First-principles data

Task: estimate the r²SCAN result for Sc4SiSe2S (Pmmm).
Answer: unit cell volume 158.3 Å³ and number of formula units Z 1

Q: What does r2SCAN+U give for Mn3F8 (P2)?
A: The unit cell volume (Z = 1) is 143.4 Å³ and the volume per atom is 13.04 Å³.

Q: What does r2SCAN+rVV10 give for BaCd4Al12Se9S12 (Pmn21)?
A: The cell volume (Z = 2) is 1820 Å³ and the volume per atom is 23.95 Å³.

Q: What does PBE give for intermetallic YAu2Sn (Fm-3m)?
A: The unit cell volume (Z = 4) is 351.0 Å³.

Task: estimate the r2SCAN+U+rVV10 result for Mn(OH)Cl (Pnma).
Answer: volume of the unit cell 224.8 Å³, number of atoms in the cell 16 and volume per atom 14.05 Å³

Task: estimate the r2SCAN+U result for the barium lanthanum chromium fluoride Ba8LaCr7F40 (P1).
Answer: unit cell volume (56 atoms) 805.8 Å³

Q: What does PBEsol give for intermetallic TiNbMn4 (F-43m)?
A: The cell volume V (24 atoms) is 299.7 Å³.

Task: estimate the r2SCAN+rVV10 result for the cesium copper indium sulfide CsCuIn2S4 (P-4m2).
Answer: unit-cell volume (16 atoms) 398.2 Å³

Q: What does PBEsol give for the rubidium silver phosphide Rb2AgP (Cmcm)?
A: The volume of the unit cell is 483.5 Å³, the number of atoms in the cell is 16 and the volume per atom is 30.22 Å³.

Q: What does r²SCAN give for the vanadium molybdenum oxide V3Mo2O12 (Pbcn)?
A: The unit cell volume (Z = 4) is 1072 Å³ and the volume per atom is 15.76 Å³.

Task: estimate the LDA result for ZrSiGeO6 (P2).
Answer: unit cell volume (9 atoms) 161.6 Å³ and volume per atom 17.95 Å³

Q: What does r²SCAN give for the calcium phosphide Ca3P (Pnma)?
A: The cell volume is 496.2 Å³ and the number of formula units Z is 4.

Task: estimate the r²SCAN result for the barium zinc gallium silicide Ba2Zn4GaSi3 (P-4m2).
Answer: cell volume (Z = 1) 207.8 Å³

Q: What does LDA give for ordered Cd0.6Hg0.4Te (R3m)?
A: The volume of the conventional unit cell (hexagonal axes, 30 atoms) is 1011 Å³ and the volume per atom is 33.71 Å³.

Q: What does vdW-DF3-opt1 give for intermetallic LaAgIn3 (I4mm)?
A: The unit cell volume is 250.3 Å³ and the number of formula units Z is 2.

Q: What does rMS-RPBEl give for the titanium zirconium oxide Ti3ZrO (Pm-3m)?
A: The unit cell volume is 77.26 Å³ and the number of atoms in the cell is 5.

Q: What does r2SCAN0 give for NaCaAlF6 (P321)?
A: The unit-cell volume (Z = 3) is 342.9 Å³ and the volume per atom is 12.70 Å³.

Q: What does r²SCAN give for the manganese ruthenium silicide MnRu3Si8 (C2/m)?
A: The volume of the conventional unit cell (Z = 4) is 657.6 Å³.

Q: What does SevenNet-0+D3(BJ) (machine-learned potential) give for Zr2SnSiO8 (Imm2)?
A: The volume of the unit cell (24 atoms) is 277.8 Å³ and the volume per atom is 11.57 Å³.

Task: estimate the PBEsol result for La2ScO3 (Immm).
Answer: volume of the conventional unit cell (12 atoms) 186.4 Å³ and volume per atom 15.53 Å³

Task: estimate the r2SCAN+rVV10 result for K2Cu3S2Cl (R-3m).
Answer: unit-cell volume (hexagonal axes, 24 atoms) 583.2 Å³

Q: What does PBEsol give for the gallium phosphide GaP?
A: The unit-cell volume (Z = 4) is 160.6 Å³ and the volume per atom is 20.07 Å³.

Task: estimate the SevenNet-l3i5 (machine-learned potential) result for intermetallic V5CrPd2 (P-4m2).
Answer: unit cell volume 110.2 Å³ and number of atoms in the cell 8

Q: What does r²SCAN give for intermetallic IrAl2 (Fm-3m)?
A: The unit cell volume (12 atoms) is 200.3 Å³.